Simulation summary

When the (0001) surface of Y3CuSiSe7 (P63) is calculated with r2SCAN (remark: may be polar), the surface formation energy is 0.68 J/m². We ran r2SCAN on a (10-10) slab of lead platinum fluoride PbPtF6 (R-3m) (outermost layer F, subsurface 2 F and PbPt) and found that its surface formation energy is 0.25 J/m². We ran r2SCAN on a (01-15) slab of intermetallic Ta2NiBe3 (R-3m) and found that its surface formation energy is 2.74 J/m². We ran r2SCAN on a (120) slab of LiB6C (Amm2) and found that its surface formation energy is 3.17 J/m². We ran r2SCAN on the (101) surface of Hf4Al5 (I4/mmm) and found that its surface formation energy is 1.90 J/m². When a (111) slab of barium indium bismuth fluoride Ba2InBi2F (P212121) is calculated with r2SCAN+rVV10, the surface formation energy is 0.59 J/m². When a (110) slab of intermetallic Nb3Bi (Pm-3n) (outermost layer a half-occupied layer of Bi, subsurface Nb) is calculated with r2SCAN, the surface formation energy is 1.84 J/m². We ran r2SCAN+rVV10 on a (110) slab of Pb11GdSbTe17 (P1) (remark: may be polar) and found that its surface formation energy is 0.42 J/m². We ran r2SCAN on a (111) slab of Sr4OF6 (P42/nmc) and found that its surface formation energy is 0.67 J/m². When a (110) slab of Mg2GaSbN4 (Pc) is calculated with r2SCAN+rVV10 (remark: may be polar), the surface formation energy is 1.73 J/m². We ran r2SCAN+U on a (010) slab of strontium nickel scandium oxide Sr3NiScO6 (C2/c) (outermost layer 2 Sr, subsurface 2 O) and found that its surface formation energy is 1.02 J/m². When the (010) surface of Sr2Pt2In (C2/c) (8.9 Å film) is calculated with PBEsol, the surface formation energy is 1.01 J/m². We ran SevenNet-l3i5 (machine-learned potential) on the (11-20) surface of Y3AuZn2 (P-3m1) (12.5 Å film) and found that its surface formation energy is 0.67 J/m². When a (001) slab of potassium cobalt oxide K6Co2O7 (P21/c) (outermost layer O, subsurface K and CoO) is calculated with r2SCAN+U, the surface formation energy is 0.53 J/m². We ran r2SCAN on a (0001) slab of intermetallic Ba3Ga2Al3 (P63/mmc) (outermost layer a half-occupied layer of Ba, subsurface Ga) and found that its surface formation energy is 0.43 J/m². When a (100) slab of titanium manganese oxide TiMnO4 (I-4m2) (film thickness 7.4 Å) is calculated with r2SCAN, the surface formation energy is 0.87 J/m². We ran r2SCAN on a (20-21) slab of intermetallic ErRhSn (P-62m) and found that its surface formation energy is 1.33 J/m². We ran r2SCAN+rVV10 on a (111) slab of intermetallic Sc2GaAl5 (P4/mmm) and found that its surface formation energy is 1.61 J/m². When a (110) slab of intermetallic MnAgZn (P4/nmm) (film thickness 5.9 Å) is calculated with PBEsol, the surface formation energy is 1.71 J/m². We ran r2SCAN+SOC on a (100) slab of intermetallic ScAuAg (P4/nmm) (film thickness 8.8 Å) and found that its surface formation energy is 1.66 J/m². When the (0001) surface of Nb3Se4 (P63/m) (8.6 Å film) is calculated with r2SCAN, the surface formation energy is 1.08 J/m². We ran r2SCAN on a (211) slab of Pu2C3-type La2C3 and found that its surface formation energy is 0.90 J/m². When a (11-20) slab of LiSrAsO4 (P63) is calculated with r2SCAN, the surface formation energy is 0.82 J/m². When a (011) slab of HfAsSe (Immm) is calculated with r2SCAN+rVV10, the surface formation energy is 0.73 J/m². When a (201) slab of LiAgZn4Al2O8 (P21) is calculated with r2SCAN, the surface formation energy is 0.92 J/m². When the (10-16) surface of Y2Sc2Zr2BeB11 (P-6m2) is calculated with r2SCAN, the surface formation energy is 2.24 J/m². When the (0001) surface of Zr5Sb3S (P63/mcm) is calculated with PBEsol, the surface formation energy is 1.35 J/m². When the (21-31) surface of CaNi2Zn3 (P6/mmm) (no spin) is calculated with r2SCAN, the surface formation energy is 1.34 J/m². When the (111) surface of NiPd2Zn (Fm-3m) is calculated with r2SCAN, the surface formation energy is 1.82 J/m². When the (010) surface of Ag4Al5 (P-1) (8.5 Å film) is calculated with HSEsol (remark: doubtful: it includes the strain energy of another functional's geometry), the surface formation energy is 1.00 J/m². When a (211) slab of zirconium gallium carbide Zr3Ga3C (Fd-3m) is calculated with r2SCAN, the surface formation energy is 1.57 J/m². When a (210) slab of orthorhombic Ca2Si is calculated with r2SCAN, the surface formation energy is 0.82 J/m².